First-principles data

HSE06 hybrid DFT run on C13H11CuNO4 (Cc, #9) finished: computed band-gap energy = 3.09 eV
r2SCAN meta-GGA run on Al2Ni4Zr (P2_1/m, #11) finished: interband contribution to ε_2 at 3 eV = 14, interband contribution to ε_2 at 5 eV = 8.8
r2SCAN with independent particles and HSE06's gap, at long wavelengths run on Al8SiO14 (Pmc2_1, #26) finished: long-wavelength birefringence in the independent-particle approximation = 0.006, independent-particle refractive index in the long-wavelength limit = 1.60
r2SCAN meta-GGA run on ScHf5Rh6 (Cmmm) finished: bare Drude plasma energy = 6.10 eV, minimum Drude plasma frequency over polarization directions = 5.76 eV, ħω of the lowest plasmon = 12.31 eV, plasmonic quality factor −ε_1/ε_2 at 633 nm = 0.48, solar energy absorption of an opaque layer = 40 %, VLT (10 nm film) = 52 %
HSE06 hybrid DFT run on NiLiGeO4 (Imma, #74) finished: computed E_g^dir = 2.43 eV
AM05 run on Ag4Au4Pd (I4/mmm, #139), (100) facet, slab thickness = 8.6 Å finished: work function φ = 4.36 eV
r2SCAN+rVV10 run on MgBiRbTe3 (P2_1/m, #11) finished: centre of gravity of the occupied Te 5s states with respect to the top of the valence band = -10.04 eV, per-atom electron population of the occupied Te(5p) states = 4.8, centre of gravity of the occupied Te 5p states with respect to the top of the valence band = -1.50 eV
r2SCAN+rVV10 with HSE06 band edges run on TiO2(100) [P4_2/mnm] with an AgInO2(01-12) [R-3m] overlayer finished: E_v(AgInO2) - E_v(TiO2) = 1.10 eV, E_c(AgInO2) - E_c(TiO2) = -0.66 eV
r2SCAN meta-GGA run on VPaCd2O6 (R3, #146) finished: absolute value of the spin moment μ_S at the V site (SOC included) = 1.51 μB, net spin magnetic moment including spin–orbit interaction = 2.00 μB per formula unit
r2SCAN meta-GGA run on Na6H5F (C2/m) finished: formation energy = -0.73 eV/atom
r2SCAN meta-GGA run on Zn13Pd2 (C2/m, #12) finished: electric field gradient V_zz at Pd = -1.19 ×10²¹ V/m², quadrupole asymmetry parameter for palladium = 0.47, abs(C_Q) for Pd = 19.0 MHz, max. NQR freq. (Pd) = 5.49 MHz
r2SCAN meta-GGA run on Sc6Ir5Cu (Cmmm) finished: reflectance at 450 nm = 33 %, reflectance at 550 nm = 51 %, reflectance at 633 nm = 59 %, reflectance at 650 nm = 61 %
r2SCAN meta-GGA run on SnGa4 (C2/m, #12) finished: compression modulus = 53 GPa
r2SCAN shifted to the HSE06 gap run on Ca2O2F5 (Cmmm, #65) finished: RI at 589 nm (along a) = 2.84, n_b(589 nm) = 2.84, index of refraction along c at a wavelength of 589 nm = 1.44
HSE06 hybrid DFT run on ZrScAgS4 (Imma, #74) finished: high-frequency dielectric constant = 7.09, refr. index = 2.66, double refraction = 0.086, R (below E_g) = 0.206, electronic contribution to the polarizability = 24.7 Å³ per formula unit
r2SCAN meta-GGA run on Sc5SbS4 (Immm) finished: colour parameter L* = 60, CIELAB a* = 4, CIELAB b* = 8, C*_ab = 9
r2SCAN meta-GGA run on In3Zn11 (Immm, #71) finished: formation energy = 0.09 eV/atom
r2SCAN+rVV10 run on PaHBrCl (R3m) finished: protactinium site moment = 1.16 μB, hydrogen site moment = 0.03 μB
DFT (PBEsol) run on Mg3CdS3Se (Amm2, #38) finished: electron effective mass = 0.20 m_e
r2SCAN+rVV10 shifted to the HSE06 gap run on ZnCd2Se2S (Cmc2_1, #36) finished: computed excess of the optical onset over the energy gap = 0.07 eV, direct-transition absorption onset at α = 10 × 10⁴ cm⁻¹ = 3.48 eV, direct optical absorption coefficient α at λ = 589 nm = 1.2 per μm, ideal solar cell efficiency η (thickness L = 0.5 μm, direct absorption) = 20.1 %
HSE06 + spin-orbit coupling run on ordered BaTe0.5Se0.5 (Pmmn, #59), hole carriers finished: (PF/τ)_max (300 K) = 8.3 ×10¹⁰ W/(m K² s), (PF/τ)_max (600 K) = 22 ×10¹⁰ W/(m K² s), (PF/τ)_max (900 K) = 37 ×10¹⁰ W/(m K² s)
MACE-MPA-0 (machine-learned potential) run on Ni6Pt2Fe (C2/m, #12) finished: formation energy = -0.07 eV/atom
r2SCAN+rVV10 run on ScAgP2S6 (P-31c, #163) finished: electric field gradient V_zz at Ag = -1.85 ×10²¹ V/m², quadrupole asymmetry parameter for silver = 0.00, electric field gradient V_zz at Sc = -1.67 ×10²¹ V/m², quadrupole asymmetry parameter for scandium = 0.00, abs(C_Q) for Sc = 8.87 MHz, max. NQR freq. (Sc) = 1.90 MHz
r2SCAN meta-GGA run on Mn3CrRe2 (R-3m, #166) finished: formation energy = 0.14 eV/atom